HfZr2TiO8 (space group #10) by PBEsol => unit cell volume 124.2 Å³, number of formula units Z 1
BeSO4 (space group I-4) by LDA => volume of the unit cell 134.8 Å³, number of atoms in the cell 12
Pb2CdSnS4 (space group R-3m) by r2SCAN => unit cell volume (hexagonal axes) 586.7 Å³, number of atoms in the cell 24
YCu2PS2 (space group I4/mmm) by MACE-MPA-0 (machine-learned potential) => conventional cell volume 250.0 Å³, number of atoms in the cell 12
Co2Pd4Ni3 (space group C2/m) by EAM (force field) => unit-cell volume 233.3 Å³, number of formula units Z 2, volume per atom 12.96 Å³
B2 NiAl (space group Pm-3m) by rev-vdW-DF2 => cell volume V 23.86 Å³, number of atoms in the cell 2
ScCuIn (space group #216) by SevenNet-l3i5 (machine-learned potential) => volume of the conventional unit cell (12 atoms) 247.7 Å³, volume per atom 20.64 Å³
BaLaSi2 (space group #63) by MACE-MPA-0 (machine-learned potential) => volume of the unit cell 459.3 Å³, number of formula units Z 4, volume per atom 28.71 Å³
Mg4TeSe2S (space group #31) by HSE06 => unit-cell volume 432.5 Å³, number of formula units Z 2
Ta5Mo3 (space group #25) by PET-OMat-S (machine-learned potential) => unit cell volume (Z = 1) 137.9 Å³
SnTaO3 (space group #227) by r2SCAN => cell volume (Z = 16) 1176 Å³
HfSe2 (hafnium diselenide) (space group #166) by LDA => conventional cell volume (hexagonal axes) 217.8 Å³, number of atoms in the cell 9
Ti3W (space group #11) by r2SCAN => unit cell volume (8 atoms) 134.5 Å³
CsKAgSb (space group Ama2) by HSE06 => unit cell volume 631.9 Å³, number of formula units Z 4
S (sulfur) (space group #152) by PBE+D3 => conventional cell volume (3 atoms) 80.37 Å³
wurtzite zinc sulfide (space group #186) by LDA => volume of the unit cell (Z = 2) 73.83 Å³
Cd3Sn3BiAs2Sb3 (space group #8) by PBEsol => conventional cell volume 777.8 Å³, number of atoms in the cell 24, volume per atom 32.41 Å³
Ag3Tl3Te4Se2 (space group #12) by PET-MAD-S 1.6 (machine-learned potential) => volume of the unit cell 642.3 Å³, number of formula units Z 2, volume per atom 26.76 Å³
BaMgO2 (space group #152) by rigid-ion Morse (force field) => conventional cell volume (12 atoms) 208.9 Å³
LiCaZnSiC6 (space group P-3m1) by r2SCAN => cell volume V (20 atoms) 241.8 Å³
Ti5NbIr6 (space group #71) by r2SCAN => unit cell volume 359.7 Å³, number of atoms in the cell 24
In2GaAlO6 (space group #8) by MACE-MPA-0 (machine-learned potential) => unit cell volume 240.2 Å³, number of formula units Z 2
BaTaSe3 (space group #194) by r²SCAN+rVV10 => unit cell volume 261.0 Å³, number of atoms in the cell 10
Ta2NbHfN4 (space group #25) by rVV10 => cell volume (8 atoms) 91.83 Å³